YMoSe3 (P4/mmm) / r2SCAN+rVV10 / cell volume 111.6 Å³ / number of atoms in the cell 5 / volume per atom 22.33 Å³
Ge2Si5C5 (P3m1) / rev-vdW-DF2 / cell volume 163.2 Å³ / number of atoms in the cell 12
barium peroxide (Cmcm) / DFT (r2SCAN) / cell volume 244.8 Å³ / number of atoms in the cell 12
LaAgGa (C2/m) / DFT (r2SCAN) / cell volume 287.0 Å³ / number of formula units Z 4 / volume per atom 23.92 Å³
YbCuPb (P63/mmc) / DFT (r2SCAN) / cell volume 134.8 Å³ / number of atoms in the cell 6
Ti3LiAl2 (Cmmm) / r2SCAN+SOC / cell volume 193.0 Å³ / number of atoms in the cell 12
TaCuAl2 (Fmmm) / DFT-PBE / cell volume (Z = 4) 249.5 Å³
LaY4Cd (P4/mmm) / DFT (r2SCAN) / cell volume 190.6 Å³ / number of formula units Z 1
WSSe (P3m1) / GFN1-xTB (tight binding) (remark: doubtful: it relaxed to a cell whose proportions differ from the given one's by over 8%) / cell volume 159.4 Å³ / number of atoms in the cell 9 / volume per atom 17.71 Å³
TaRe4C5 (Amm2) / DFT (r2SCAN) / cell volume 204.0 Å³ / number of formula units Z 2 / volume per atom 10.20 Å³
Pd2Ni2GeTi (P4mm) / DFT-PBEsol / cell volume 81.87 Å³ / number of formula units Z 1
calcium nickel nitride (P42/mmc) / DFT (r2SCAN) / cell volume (Z = 2) 87.48 Å³
Na4UO5 (I4/m) / DFT (r2SCAN) / cell volume 259.8 Å³ / number of atoms in the cell 20
lithium aluminate (P63/mmc) / SevenNet-0 (machine-learned potential) / cell volume (8 atoms) 80.25 Å³
Ga2Ge2O7 (P21/c) / DFT (r2SCAN) / cell volume (Z = 2) 264.2 Å³ / volume per atom 12.01 Å³
YZrZnCd (I4/mmm) / PET-MAD-S 1.6 (machine-learned potential) / cell volume (Z = 4) 354.2 Å³ / volume per atom 22.14 Å³